crystal, space group, method, result
FeCo5, C2/m, r2SCAN, resistivity times mean free path along worst axis 7.49 ×10⁻¹⁶ Ω m²; spin polarisation of current 62 %
FeCuGe4, I4/mcm, r2SCAN, resistivity times mean free path along worst axis 32.4 ×10⁻¹⁶ Ω m²
TiCu6Zn6, Immm, r2SCAN, resistivity times mean free path along worst axis 21.0 ×10⁻¹⁶ Ω m²
SrPd₅Sb₂, Immm, r2SCAN, resistivity times mean free path along worst axis 22.7 ×10⁻¹⁶ Ω m²
Sr₂Ag₄AuZn₃, P4̄m2, r2SCAN, resistivity times mean free path along worst axis 18.4 ×10⁻¹⁶ Ω m²
LaCuPO, P4/nmm, r2SCAN, resistivity times mean free path along worst axis 420 ×10⁻¹⁶ Ω m²
YWB₃, P2₁/m, r2SCAN, resistivity times mean free path along worst axis 22.9 ×10⁻¹⁶ Ω m²
Zr₃Rh₂PdIn₂Al, Amm2, r2SCAN, resistivity times mean free path along worst axis 66.6 ×10⁻¹⁶ Ω m²